Q: What does r2SCAN meta-GGA give for Sr₂Pd₅In₄ (space group No. 69)?
A: The resistivity times mean free path along worst axis is 32.6 ×10⁻¹⁶ Ω m².

Task: estimate the r2SCAN meta-GGA result for Fe₃Pt₃Cu₂ (space group No. 71).
Answer: resistivity times mean free path along worst axis 16.0 ×10⁻¹⁶ Ω m² and spin polarisation of current 42 %

Q: What does r2SCAN meta-GGA give for ordered Cu₃Ga₀.₇₅Al₀.₂₅ (space group No. 123)?
A: The resistivity times mean free path along worst axis is 8.14 ×10⁻¹⁶ Ω m².

Q: What does r2SCAN meta-GGA give for Ba₃LaBi₂O₉ (space group No. 164)?
A: The resistivity times mean free path along worst axis is 132 ×10⁻¹⁶ Ω m².